HSE run on In2Se (C2/m), +2.4% equibiaxial strain in (100) finished: calculated electronic band gap = 0.00 eV
r²SCAN run on Ce2NiB10 (Pbam) finished: calculated electronic band gap = 0.00 eV
HSE run on WTeBr9 (P2_1/m) finished: calculated electronic band gap = 1.06 eV
r²SCAN run on Rb4RuO5 (C2) finished: calculated electronic band gap = 1.32 eV
rVV10 run on CTe2 (Pbcn), +2.4% equibiaxial strain in (001) finished: calculated electronic band gap = 0.78 eV
r²SCAN run on GeMo2N4 (Pnma) finished: calculated electronic band gap = 0.00 eV
DFT-LDA run on HfVBr6 (P-31m), 120° spiral spin structure (remark: doubtful: the gap is so narrow that the bands may be crossed or inverted) finished: calculated electronic band gap = 0.10 eV
HSE run on NASICON-type KHf2(PO4)3 finished: calculated electronic band gap = 7.03 eV